DFT results

| Formula | Symmetry | Method | m*_DOS (electrons) [m_0] | Effective density of states for electrons at T = 300 K [cm^-3] | Energy difference between the first and second conduction bands [eV] | mh* [m_0] | mh* (DOS) [m_0] | NV (300 K) [cm^-3] |
|---|---|---|---|---|---|---|---|---|
| SmYNCl3 | C2/m, monoclinic | r2SCAN meta-GGA | 1.8 | 6.1e+19 | 1.36 | 2.3 | 7.5 | 5.2e+20 |